Simulation summary

Q: What does r2SCAN give for Y8Fe (P-62m, No. 189) (remark: another spin order may be lower)?
A: The total spin moment per formula unit is 1.41 μB.

Q: What does PBE give for potassium palladium(II) chloride (P4/mmm, No. 123)?
A: The net moment is 0.00 μB/formula unit.

Task: estimate the r2SCAN result for ScMo2N3 (Fdd2, No. 43).
Answer: total spin moment per formula unit 0.00 μB

Task: estimate the r2SCAN result for Hf6NiGa2 (P-62m, No. 189).
Answer: total spin moment per formula unit 0.00 μB

Task: estimate the r²SCAN+rVV10 result for titanium triselenide (P21/m, No. 11).
Answer: net moment 0.00 μB per formula unit

Task: estimate the r2SCAN result for Sr2(C2HO4)2(C2O4)·2H2O (P21/c, No. 14).
Answer: net magnetic moment 0.00 μB per formula unit

Task: estimate the r2SCAN result for ThMn12-type YFe12.
Answer: magnetic moment 30.6 μB per formula unit

Task: estimate the r2SCAN result for Ba2Pd6Cd (R-3m, No. 166).
Answer: total spin moment 0.00 μB/formula unit

Q: What does r²SCAN+rVV10 give for Sr9O7 (R-3m, No. 166)?
A: The net moment is 0.08 μB/formula unit.

Task: estimate the r2SCAN result for VCoB4 (P6/mmm, No. 191).
Answer: net moment 0.00 μB/formula unit

Task: estimate the r2SCAN result for O′3-Na3Ni2SbO6.
Answer: net moment 0.00 μB/formula unit

Task: estimate the r²SCAN+rVV10 result for BaPtCd (F-43m, No. 216).
Answer: total spin moment per formula unit 0.00 μB

Q: What does HSE06 give for Cu2CdSiS4 (Pmn21)?
A: The net magnetic moment is 0.00 μB per formula unit.

Q: What does r2SCAN give for Mn2FeB2 (Cmmm, No. 65)?
A: The net moment is 6.71 μB/formula unit.

Q: What does r²SCAN+U give for RbNpVO6 (C2)?
A: The magnetic moment is 1.00 μB per formula unit.

Task: estimate the r2SCAN result for Ti3Cu2Ga (Fd-3m, No. 227).
Answer: net magnetic moment 2.93 μB/formula unit

Q: What does PBE give for Ca5Ge3 (I4/mcm)?
A: The total spin moment per formula unit is 0.00 μB.

Q: What does PBEsol give for Ti2NbCo3 (Amm2, No. 38) (remark: another spin order may be lower)?
A: The net moment is 2.70 μB/formula unit.

Q: What does HSE06 give for O3-NaRhO2 (R-3m)?
A: The total magnetic moment is 0.00 μB/formula unit.

Task: estimate the r2SCAN result for LiAg2Sn (P4/mmm, No. 123).
Answer: net magnetic moment 0.00 μB per formula unit

Task: estimate the LDA result for Ni2Cu (P-3m1, No. 164).
Answer: total spin moment 0.87 μB per formula unit

Q: What does PBEsol give for BaY2CuO5 (Pnma) (remark: in its own antiferromagnetic order)?
A: The net moment is 0.00 μB/formula unit.

Q: What does HSE06 give for CaB3C4N (Amm2, No. 38)?
A: The total spin moment is 0.00 μB per formula unit.

Task: estimate the r2SCAN result for KLaO2 (Fd-3m, No. 227).
Answer: net moment 0.00 μB per formula unit

Task: estimate the PBEsol result for Mn2Ni4CdSi (R-3m, No. 166) (remark: another spin order may be lower).
Answer: magnetic moment per formula unit 7.90 μB

Task: estimate the r2SCAN result for rhombohedral perovskite lanthanum gallium oxide.
Answer: magnetic moment per formula unit 0.00 μB

Q: What does r²SCAN+U give for LiFeBO3 (C2/c, No. 15)?
A: The net magnetic moment is 0.00 μB/formula unit.

Task: estimate the r²SCAN+rVV10 result for Rb2AgCeCl6 (Fm-3m, No. 225) (remark: the magnetic order is undecided).
Answer: net moment 1.0 μB/formula unit

Q: What does r²SCAN+rVV10 give for CsPb2HgBr8 (P-1, No. 2)?
A: The total spin moment is 0.1 μB/formula unit.

Q: What does r²SCAN+U give for Ba2Ca3Cu4HgO10 (P4/mmm)?
A: The total magnetic moment is 0.00 μB/formula unit.

Q: What does r²SCAN+rVV10 give for KNbSe2 (P21/m, No. 11)?
A: The net moment per formula unit is 0.00 μB.

Task: estimate the PBE result for Zr3Ni2Si3 (Cmcm).
Answer: magnetic moment 0.00 μB per formula unit